| compound | symmetry | system | lab value | theory | remark | electron effective mass [electron masses] |
|---|---|---|---|---|---|---|
| Hf3S5Se | - | sheet, +0.75% biaxial strain in its plane | - | RPBE | - | 0.47 |
| FeO4RuSr2 | I4/mmm | - | - | r2SCAN | - | 0.48 |
| CuIn3S5 | C222 | - | - | r2SCAN | - | 0.20 |
| rock salt PbSe | - | +3.6% strain applied along the [001] axis | unstrained PbSe (Fm-3m): electron mass 0.07 m_e (300 K) | PBEsol | doubtful: the gap is so narrow that the bands may be inverted | 0.11 |
| delafossite CuO2Sc | R-3m | +3% biaxial strain parallel to (10-10) | - | LDA | - | 0.71 |
| AgGaTe2 | I-42d | - | - | r2SCAN+rVV10 | - | 0.07 |
| TlInCl4 | I-42m | - | - | r2SCAN+rVV10 | - | 2.68 |
| fluorite MgF2 | Fm-3m | - | - | PBE | - | 0.49 |
| cubic perovskite H3KMg | - | - | - | PBE+D3(BJ) | - | 0.36 |
| rock salt SSr | Fm-3m | +1.2% strain applied along the [111] axis | - | r2SCAN | - | 0.41 |
| rutile SnO2 | P42/mnm | - | electron mass 0.3 m_e (density-of-states) | GLLB-SC | - | 0.25 |
| As2CaCd2 | P-3m1 | - | - | r2SCAN | - | 0.08 |
| S2Se2TeZn5 | Imm2 | - | - | PBEsol | - | 0.11 |
| Ba3S2Se | P-3m1 | - | - | r2SCAN | - | 0.44 |
| AlBP2 | P-4m2 | - | - | PBE | doubtful | 0.46 |
| CsKAgGaF6 | F-43m | - | - | WC | - | 0.44 |
| cubic BP | - | (001) plane strained biaxially by +2.4%, remaining dimensions unchanged | unstrained BP (zincblende, F-43m): electron mass 0.67 m_e (300 K) | GFN1-xTB (tight binding) | - | 0.55 |
| marcasite-type P2Ru | Pnnm | - | - | WC | - | 0.66 |
| MgZnO2 | P4/mmm | -1.2% biaxial strain in the (001) plane | - | PW91 | - | 0.23 |
| marcasite-type OsP2 | Pnnm | - | - | GLLB-SC | - | 0.64 |
| T2-Al2C2Mg | - | - | - | PBEsol+D3(BJ) | - | 0.36 |
| AlBNP | P3m1 | +0.5% strain applied along the [11-20] axis | - | rSCAN | - | 0.42 |
| AlAsGaP | Pmm2 | 3/3 superlattice | - | PBEsol | - | 0.30 |
| LiAg2Cu2Cl5 | Cm | - | - | PBE | - | 0.38 |